DFT results

At the r2SCAN level, monoclinic HfNF [#14] shows a high-frequency relative permittivity of 5.18, an ε$_{ion}$ of 16.0, an index of refraction (n) of 2.28, a n$_{max}$ − n$_{min}$ of 0.595, a normal-incidence reflectance below the band gap of 0.152 and an electronic polarizability volume of 5.17 Å³ per formula unit.
According to HSE06, monoclinic KLaP$_2$S$_6$ [#14] has a high-frequency relative permittivity of 4.51, an index of refraction (n) of 2.12, a n$_{max}$ − n$_{min}$ of 0.183, a normal-incidence reflectance below the band gap of 0.130 and an electronic polarizability volume of 31.9 Å³ per formula unit.
At the HSE06 level, Ca3PN [Pm-3m] shows a high-frequency relative permittivity of 6.93, an index of refraction (n) of 2.63, a n$_{max}$ − n$_{min}$ of 0.000, a normal-incidence reflectance below the band gap of 0.202 and an electronic polarizability volume of 16.5 Å³ per formula unit.
At the HSE06 level, Tl3Ga9O2S13 [P-6] shows a high-frequency relative permittivity of 5.27, an index of refraction (n) of 2.29, a n$_{max}$ − n$_{min}$ of 0.012, a normal-incidence reflectance below the band gap of 0.154 and an electronic polarizability volume of 84.0 Å³ per formula unit.
According to HSE06, CuP2O6 [C2/c] has a high-frequency relative permittivity of 2.70, an index of refraction (n) of 1.64, a n$_{max}$ − n$_{min}$ of 0.069, a normal-incidence reflectance below the band gap of 0.059 and an electronic polarizability volume of 9.27 Å³ per formula unit.
According to HSE06, rhombohedral MnSeS [#160] has a high-frequency relative permittivity of 15.7, an index of refraction (n) of 3.97, a n$_{max}$ − n$_{min}$ of 1.900, a normal-incidence reflectance below the band gap of 0.357 and an electronic polarizability volume of 11.9 Å³ per formula unit.
According to r2SCAN, rhombohedral SrBeAl(BO$_3$)$_2$F [#146] has a high-frequency relative permittivity of 2.33, a minimum optical phonon frequency at q = 0 of -29 1/cm and an ω$_{max}$(Γ) with LO–TO splitting of 1421 1/cm.
At the r²SCANh level, MgWO4 [C2/m] shows a high-frequency relative permittivity of 3.29, a minimum optical phonon frequency at q = 0 of 64 1/cm and an ω$_{max}$(Γ) with LO–TO splitting of 1066 1/cm.
According to HSE06, half-Heusler HfRhSb has a high-frequency relative permittivity of 13.7, an index of refraction (n) of 3.71, a n$_{max}$ − n$_{min}$ of 0.000, a normal-incidence reflectance below the band gap of 0.331 and an electronic polarizability volume of 11.9 Å³ per formula unit.
At the r²SCAN and r²SCAN+rVV10 level, Ba5Ga4Te4S7 [Imm2] shows a high-frequency relative permittivity of 5.94, an ε$_{ion}$ of 6.15, an index of refraction (n) of 2.44, a n$_{max}$ − n$_{min}$ of 0.272, a normal-incidence reflectance below the band gap of 0.175 and an electronic polarizability volume of 87.5 Å³ per formula unit.
According to HSE06, SrMoF5 [C2/c] has a high-frequency relative permittivity of 2.13, an index of refraction (n) of 1.46, a n$_{max}$ − n$_{min}$ of 0.012, a normal-incidence reflectance below the band gap of 0.035 and an electronic polarizability volume of 8.02 Å³ per formula unit.
At the HSE06 level, BiMnSbO6 [P-31c] shows a high-frequency relative permittivity of 5.57, an index of refraction (n) of 2.36, a n$_{max}$ − n$_{min}$ of 0.087, a normal-incidence reflectance below the band gap of 0.164 and an electronic polarizability volume of 16.4 Å³ per formula unit.
According to HSE06, triclinic Cs$_2$Al$_2$O(AsO$_4$)$_2$ [#2] has a high-frequency relative permittivity of 2.47, an index of refraction (n) of 1.57, a n$_{max}$ − n$_{min}$ of 0.021, a normal-incidence reflectance below the band gap of 0.049 and an electronic polarizability volume of 20.9 Å³ per formula unit.
According to HSE06, monoclinic CsGa(SeO$_3$)$_2$ [#12] has a high-frequency relative permittivity of 2.95, an index of refraction (n) of 1.72, a n$_{max}$ − n$_{min}$ of 0.112, a normal-incidence reflectance below the band gap of 0.070 and an electronic polarizability volume of 15.7 Å³ per formula unit.
According to HSE06, CuZn2(AsO4)2 [P-1] has a high-frequency relative permittivity of 3.33, an index of refraction (n) of 1.82, a n$_{max}$ − n$_{min}$ of 0.104, a normal-incidence reflectance below the band gap of 0.085 and an electronic polarizability volume of 16.2 Å³ per formula unit. When it is measured, the refractive index is 1.874 (stranskiite, at 589 nm, greatest principal value).
According to HSE06, trigonal Co$_4$Ta$_2$O$_9$ [#165] has a high-frequency relative permittivity of 4.49, an index of refraction (n) of 2.12, a n$_{max}$ − n$_{min}$ of 0.075, a normal-incidence reflectance below the band gap of 0.129 and an electronic polarizability volume of 21.1 Å³ per formula unit.
According to r2SCAN, tetragonal La$_2$Cu$_2$O$_2$SeS [#99] has a high-frequency relative permittivity of 6.89, an ε$_{ion}$ of 13.6, an index of refraction (n) of 2.63, a n$_{max}$ − n$_{min}$ of 0.203, a normal-incidence reflectance below the band gap of 0.201 and an electronic polarizability volume of 22.2 Å³ per formula unit.
At the HSE06 level, orthorhombic GeOF$_2$ [#52] shows a high-frequency relative permittivity of 2.16, an index of refraction (n) of 1.47, a n$_{max}$ − n$_{min}$ of 0.063, a normal-incidence reflectance below the band gap of 0.036 and an electronic polarizability volume of 3.77 Å³ per formula unit.
At the r²SCAN and r²SCAN+rVV10 level, monoclinic GaAl$_2$Sb$_3$ [#9] shows a high-frequency relative permittivity of 11.5, an ε$_{ion}$ of 1.28, an index of refraction (n) of 3.39, a n$_{max}$ − n$_{min}$ of 0.009, a normal-incidence reflectance below the band gap of 0.296 and an electronic polarizability volume of 32.2 Å³ per formula unit.
According to r²SCAN shifted to the HSE06 gap, orthorhombic Li$_3$IrH$_4$ [#63] has a high-frequency relative permittivity of 18.0, a long-wavelength Δn of 4.423, a 589 nm birefringence of 2.033, an absorption threshold for vertical transitions at α = 1 μm⁻¹ of 0.71 eV and a theoretical excess of the optical onset over the energy gap of 0.07 eV.
According to r²SCANh, Sr2SiS4 [P21] has a high-frequency relative permittivity of 4.21, a minimum optical phonon frequency at q = 0 of 54 1/cm and an ω$_{max}$(Γ) with LO–TO splitting of 579 1/cm.
At the HSE06 level, tetragonal SrCu$_2$(BO$_3$)$_2$ [#121] shows a high-frequency relative permittivity of 3.02, an index of refraction (n) of 1.74, a n$_{max}$ − n$_{min}$ of 0.238, a normal-incidence reflectance below the band gap of 0.073 and an electronic polarizability volume of 13.0 Å³ per formula unit.
At the r²SCAN+U and HSE06 level, triclinic Mg$_2$SnVO$_6$ [#1] shows a high-frequency relative permittivity of 4.25, an ε$_{ion}$ of 12.4, an index of refraction (n) of 2.06, a n$_{max}$ − n$_{min}$ of 0.054, a normal-incidence reflectance below the band gap of 0.120 and an electronic polarizability volume of 13.0 Å³ per formula unit.
According to r2SCAN, NaSb3F10 [P63] has a high-frequency relative permittivity of 2.53, an ε$_{ion}$ of 8.55, an index of refraction (n) of 1.59, a n$_{max}$ − n$_{min}$ of 0.096, a normal-incidence reflectance below the band gap of 0.052 and an electronic polarizability volume of 18.0 Å³ per formula unit.